Calculated properties

amorphous Si72Ba28 oxide; r2SCAN with HSE06's shift (remark: a learned potential made the glass); computed Tauc band gap 6.363 eV; refractive index at a wavelength of 633 nm 1.605
V6NiGa (Pm-3); r²SCAN; density of states at the Fermi energy 1.05 per eV per atom
Y3RuO7 (C2221); r²SCAN; elastic stiffness constant C11 169 GPa; elastic stiffness constant C12 78.9 GPa; elastic stiffness constant C13 113 GPa; elastic stiffness constant C22 287 GPa; elastic stiffness constant C23 120 GPa; elastic stiffness constant C33 319 GPa
C11H15NO3 (P-1); r2SCAN+rVV10; first-neighbor distance r(H–O) 0.97 Å; first-neighbor distance r(H–N) 1.03 Å; first-neighbor distance r(C–H) 1.08 Å; first-neighbor distance r(C–O) 1.22 Å; first-neighbor distance r(C–N) 1.35 Å
Sr4As2O (I4/mmm), native As interstitial, Δμ at the growth limit of lowest defect ΔHf; r2SCAN+rVV10 with HSE06 band edges; formation energy (EF = Eg/2) 1.06 eV
MgHgZn2S4 (I-42m); r²SCAN; Fröhlich coupling constant α for electrons 0.777; electron polaron binding energy Ep 26 meV; electron effective mass including polaronic renormalisation 0.24 m0; Fröhlich coupling constant α for holes 1.53; hole polaron stabilization energy 51 meV; hole polaron effective mass 1.0 m0
V4NbC4 (I4/m); HSE; lowest zone-centre optic mode frequency (negative when imaginary) 145.7 cm-1
F-43m CdS(110) on P42/mnm TiO2(110); r2SCAN+rVV10; work of separation W_sep 0.31 J m-2; shortest interfacial contact distance 2.45 Å; interface dipole 0.55 eV
NpHS (P-6m2); r²SCAN; avg. Bader vol. (Np) 19.3 Å3; avg. Bader vol. (H) 6.8 Å3; avg. Bader vol. (S) 23.7 Å3
amorphous C54H46 at 1.830 g/cm³; r2SCAN+rVV10 (remark: a learned potential made the glass); modulus of elasticity in tension 116 GPa; mean coordination number 3.44; avg. bond length 1.474 Å; energy of formation from the elements 0.0923 eV atom⁻¹; pressure 9.9 GPa
HfMoSe2Te2 (P-6m2); r2SCAN+rVV10; K0 36 GPa
MgZnSi2P4 (I-4), n-type carriers; r2SCAN+SOC; peak relaxation-time-normalized power factor at 300 K 7.7 ×10¹⁰ W/(m K² s); peak relaxation-time-normalized power factor at 600 K 24 ×10¹⁰ W/(m K² s); peak relaxation-time-normalized power factor at 900 K 50 ×10¹⁰ W/(m K² s)
CeMnSi2 (Cmcm); r²SCAN (remark: metallic, and in good metals electrons carry most of the heat); ratio of bulk modulus to shear modulus 1.31; speed of sound (longitudinal) 5.53 km/s; transverse speed of sound 3.41 km/s; vm 3.76 km/s; Debye temperature 422 K; minimal lattice thermal conductivity (k_min) 0.98 W/(m·K)
magnesium boron nitride (P63/mmc), Fe at the B position, substituted fraction x = 1/8; GGA-PBEsol (remark: doubtful); net magnetic moment of the simulation cell (spin only) 0.415 μB; largest local spin magnetic moment μ_spin 0.780 μB
CdZnSe2 (Cm); r2SCAN+SOC; undoped thermopower at 900 K with ∇T along the direction of best electrical conduction -475 uV/K; intrinsic Seebeck coefficient along the second most conductive axis at 900 K -552 uV/K; thermoelectric power of the undoped crystal along its least conducting principal axis at 900 K -536 uV/K
YCuO3 (Pm-3m); vdW-DF-cx (remark: doubtful: it includes the strain energy of another functional's geometry); E_form -2.0 eV atom⁻¹